1. CaLa₂Ru [No. 160]: r2SCAN field gradient Vzz (Ca) 1.30 ×10²¹ V/m², field gradient's asymmetry (Ca) 0.00, quadrupole coupling size (Ca) 1.29 MHz, highest NQR line (Ca) 0.275 MHz, field gradient Vzz (Ru) -2.46 ×10²¹ V/m², field gradient's asymmetry (Ru) 0.00
2. ordered Li₂Sn₀.₅Si₀.₅O₃ [No. 5]: r2SCAN nearest neighbours (Si–O) 1.81 Å, nearest neighbours (Li–O) 1.97 Å, nearest neighbours (Sn–O) 2.05 Å
3. NiFeTeO₆ [No. 102]: r2SCAN+U field gradient Vzz (Ni) -8.17 ×10²¹ V/m², field gradient's asymmetry (Ni) 0.01, quadrupole coupling size (Ni) 32.0 MHz, highest NQR line (Ni) 16.0 MHz, field gradient Vzz (Fe) -3.73 ×10²¹ V/m², field gradient's asymmetry (Fe) 0.65
4. Cs2CaSn2S4 [C2/m]: r2SCAN+SOC valence spin splitting 0.00 meV, valence spin splitting coefficient α 0.00 eV Å, conduction spin splitting 0.00 meV, conduction spin splitting coefficient α 0.00 eV Å
5. ordered LiAgAuIn₀.₅Al₀.₅ [No. 115]: r2SCAN permittivity at 633 nm (ε1) -13, permittivity at 633 nm (ε2) 6.1
6. SrCu₂Ga₂ [No. 129]: HSE06 formation energy -0.3 eV/atom
7. IrPd2Al2 [Cmmm]: r2SCAN (remark: elastically unstable) elastic constant (C11) 324 GPa, elastic constant (C12) 142 GPa, elastic constant (C13) 105 GPa, elastic constant (C22) 289 GPa, elastic constant (C23) 113 GPa, elastic constant (C33) 314 GPa
8. Sc₆AsTe₃S₂ [No. 12]: r2SCAN field gradient Vzz (As) -0.36 ×10²¹ V/m², field gradient's asymmetry (As) 0.21, quadrupole coupling size (As) 2.72 MHz, highest NQR line (As) 1.37 MHz, field gradient Vzz (S) -0.88 ×10²¹ V/m², field gradient's asymmetry (S) 0.03